(101)-oriented Co4Fe surface [I4/m, #87], 7.6 Å slab by DFT (r2SCAN) → surface energy γ 2.87 J m⁻²
B2CrW [Amm2, #38] by DFT (r2SCAN) → reflectivity at 450 nm 50 %, reflectivity at 550 nm 55 %, reflectivity at 633 nm 55 %, reflectivity at 650 nm 55 %
Ca3Ni4Sn4 [I-43m, #217] by DFT (r2SCAN) → reflectivity at 450 nm 48 %, reflectivity at 550 nm 46 %, reflectivity at 633 nm 50 %, reflectivity at 650 nm 52 %
Cl6Cs2TiTl [P-1, #2] by r2SCAN+U+rVV10 → Bader partial charge averaged over Cs sites 0.89 e, Bader partial charge averaged over Tl sites 0.75 e, Bader partial charge averaged over Ti sites 1.93 e, Bader partial charge averaged over Cl sites -0.74 e
MnMo3V4 [Im-3m, #229] by RPA@r2SCAN → energy of mixing ΔE_mix (reference states: VMo and VMn, both in space group Pm-3m) 32.20 meV atom⁻¹
ordered CdTe0.5Se0.5 [P-4m2, #115] by DFT (r2SCAN) → 1D RMS atomic displacement (Se, 0 K) 4.6 pm, 1D RMS atomic displacement (Se, 300 K) 12.8 pm, 1D RMS atomic displacement (Cd, 0 K) 4.8 pm, 1D RMS atomic displacement (Cd, 300 K) 14.9 pm, 1D RMS atomic displacement (Te, 0 K) 4.2 pm, 1D RMS atomic displacement (Te, 300 K) 12.9 pm
Mg2In4Bi3 [P-1] by r2SCAN+rVV10 → partial DOS of In 5s states at EF per eV and In atom 0.11, partial DOS of In 5p states at EF per eV and In atom 0.33, partial DOS of Bi 6s states at EF per eV and Bi atom 0.032, partial DOS of Bi 6p states at EF per eV and Bi atom 0.46
O8SiSn6 [F-43m, #216], electron carriers by HSE06 + spin-orbit coupling → absolute Seebeck coefficient S(T = 600 K) at doping level N = 1e+18 cm⁻³ -607 μV K⁻¹, absolute Seebeck coefficient S(T = 600 K) at doping level N = 1e+19 cm⁻³ -409 μV K⁻¹, absolute Seebeck coefficient S(T = 600 K) at doping level N = 1e+20 cm⁻³ -218 μV K⁻¹, absolute Seebeck coefficient S(T = 600 K) at doping level N = 1e+21 cm⁻³ -67 μV K⁻¹
Cu4SSe5Zr2 [Cm, #8] by SG4 → energy of mixing ΔE_mix (reference states: Cu2ZrS3 and Cu2ZrSe3, both in space group C2/m) 8.562 meV atom⁻¹
glassy Al2O3-SiO2-MgO (molar ratio 33.3:52:14.7) by r2SCAN+rVV10 (remark: a learned potential made the glass) → density ρ 2.798 g/cm3, elastic modulus (E) 108.492 GPa, ⟨CN_cation⟩ 4.298, average bond length 1.768 Å, formation energy relative to the pure elements -3.073 eV per atom
NbSnTa [I4mm, #107] by DFT (r2SCAN) → reflectivity at 450 nm 49 %, reflectivity at 550 nm 52 %, reflectivity at 633 nm 53 %, reflectivity at 650 nm 53 %
I2PdTe [P-1, #2] by r2SCAN+rVV10 → valence-band density-of-states effective mass 1.2 m0, 300 K effective density of valence-band states NV 3.2e+19 per cm³, ΔE(VB1–VB2) 0.08 eV